Simulation summary

Within HSE06 with spin–orbit coupling, conduction-band electrons in half-Heusler LuNiSb is found to have a Seebeck coefficient at 600 K (doping 1e+18 per cm³) of -18 μV/K, a Seebeck coefficient at 600 K (doping 1e+19 per cm³) of -316 μV/K, a Seebeck coefficient at 600 K (doping 1e+20 per cm³) of -258 μV/K and a Seebeck coefficient at 600 K (doping 1e+21 per cm³) of -88 μV/K.

Within r²SCAN, FePdAgAu in P4mm, #99 is found to have a net moment of 0.87 μB/atom.

Within r²SCAN+rVV10, Cs2U2PuTe6 in C2/m is found to have an electrons per atom (filled shells, Cs 5p) of 6.0, a band centre from the valence band top (filled shells, Cs 5p) of -9.26 eV, an electrons per atom (filled shells, U 6d) of 2.2, an electrons per atom (filled shells, U 5f) of 3.0, a band centre from the valence band top (filled shells, U 5f) of -0.56 eV and an electrons per atom (filled shells, Pu 6d) of 2.1.

Cd3Zr2O7 in Cmc21 was studied in HSE, where its net moment equals 0.00 μB/atom.

Within r²SCAN, Y2AuIn in Fm-3m, #225 is found to have an interband ε2 (0.5 eV) of 65, an interband ε2 (0.75 eV) of 21, an interband ε2 (1 eV) of 15, an interband ε2 (1.25 eV) of 18, an interband ε2 (1.5 eV) of 15 and an interband ε2 (2 eV) of 14.

Within r²SCAN, Ca2Pd5Pt5 in Pmmm, #47 is found to have an interband ε2 (0.5 eV) of 86, an interband ε2 (0.75 eV) of 37, an interband ε2 (1 eV) of 48, an interband ε2 (1.25 eV) of 36, an interband ε2 (1.5 eV) of 32 and an interband ε2 (2 eV) of 20.

Conduction-band electrons in K4ZnAs2 in R-3m, #166 was studied in HSE06 with spin–orbit coupling, where its Seebeck coefficient at 900 K (doping 1e+18 per cm³) equals -464 μV/K, its Seebeck coefficient at 900 K (doping 1e+19 per cm³) equals -270 μV/K and its Seebeck coefficient at 900 K (doping 1e+20 per cm³) equals -107 μV/K.

Within r²SCAN, LaCoGa3 in I4mm is found to have a plasma frequency of 2.92 eV, a rms Fermi velocity of 4.46 ×10⁵ m/s, a resistivity times mean free path of 27.5 ×10⁻¹⁶ Ω m², a lowest plasma frequency of 2.55 eV, a highest plasma frequency of 3.08 eV and a resistivity times mean free path along best axis of 25.1 ×10⁻¹⁶ Ω m².

NaMnVO4 in Pnma was studied in r²SCAN+U, where its rms displacement at 298 K (V, a) equals 0.072 Å, its rms displacement at 298 K (V, b) equals 0.088 Å, its rms displacement at 298 K (V, c) equals 0.074 Å, its rms displacement at 298 K (O, a) equals 0.112 Å, its rms displacement at 298 K (O, b) equals 0.112 Å and its rms displacement at 298 K (O, c) equals 0.104 Å.

Within r²SCAN+rVV10, SnTiSe2Te2 in P2/m, #10 is found to have a lowest optical phonon at the zone centre (negative if imaginary) of 47.90 cm⁻¹.

The (110) surface of MgTiCuIn in P4mm (4.3 Å film) was studied in r²SCAN, where its surface energy equals 1.13 J/m2.

Within HSE, C on P's site next to a vacancy of In in zinc-blende InP in F-43m (remark: C_P–v_In can rearrange into a lower defect; v_In can rearrange into a lower defect) is found to have a binding energy (positive if they attract) (Fermi level at the conduction band's bottom) of -0.65 eV.

Within r²SCAN+rVV10 with HSE06 band edges, Ge on As's site in ZnAs2O4 in P21/c (site 4e at 0.01 0.73 0.09, in the growth that favours it most) is found to have a formation energy with Fermi level in mid gap of 1.64 eV.

A W vacancy next to substitutional Nb on the W site in 2H-tungsten diselenide in P6_3/mmc, #194 was studied in HSE (remark: shallow levels aren't counted), where its highest stable charge equals 0 e and its lowest stable charge equals -3 e.

Within HSE, an O vacancy in aragonite calcium carbonate (8d site (0.09, 0.03, 0.82)) is found to have a transition level above valence band (-1/-2) of 5.49 eV and a transition level below conduction band (-1/-2) of 0.72 eV.

Substitutional Co on the Li site in β-lithium boron nitride (Wyckoff position 4e at (0.24, 0.21, 0.31)) was studied in HSE, where its transition level above valence band (+1/0) equals 2.76 eV, its transition level below conduction band (+1/0) equals 1.95 eV, its transition level above valence band (0/-1) equals 3.71 eV, its transition level below conduction band (0/-1) equals 0.99 eV, its transition level above valence band (-1/-2) equals 4.30 eV and its transition level below conduction band (-1/-2) equals 0.40 eV.